Calculated properties

## CdTl2SnPo4 in I-42m
r²SCAN+rVV10 results
formation energy: -0.25 eV per atom

## KFr2I3 in P-3m1, ordered P-3m1 structure with 33% unlike-atom pairs
DFT (PBEsol) results
calculated band gap E_g: 3.53 eV

## FeTl2P2O6 in C2/m
r²SCAN+U results
minimum P–O interatomic distance: 1.53 Å
minimum Fe–O interatomic distance: 2.08 Å
minimum Tl–O interatomic distance: 2.90 Å

## AuAlS2 in P63/mmc, at 600 K
DFT (r2SCAN) results
median phonon mean free path for heat conduction: 25 nm
median speed of heat-carrying phonons: 3.4 km s⁻¹
thermal-conductivity-weighted median phonon lifetime: 7.8 ps

## SnZn2Rh5 in I4/mmm
DFT (r2SCAN) results
ρλ figure of merit along the worst transport axis: 16.1 ×10⁻¹⁶ Ω m²

## VAlNaF6 in P-31c
r²SCAN+U results
paramagnetic Curie–Weiss temperature: -2.2 K

## KPt3O6 in Cmmm
DFT (r2SCAN) results
total spin magnetic moment with spin-orbit coupling: 0.61 μB per formula unit

## MgFe2Al10 in Cmcm
DFT (r2SCAN) results
net spin moment: 0.00 Bohr magnetons per atom

## CaZr4(PO4)6 in R-3
DFT (r2SCAN) results
bulk modulus B_0: 93 GPa

## Au4O5Te in I-4m2, (112) slab
DFT (r2SCAN) results
E_surf: 0.48 J/m2

## A15 Ta3Sb
DFT (r2SCAN) results
electronic density of states at the Fermi level N(E_F): 0.30 per eV per atom

## Nb2TiSi2C5 in R3m
PET-OMat-S (machine-learned potential) results
V/N: 12.7 Å3/atom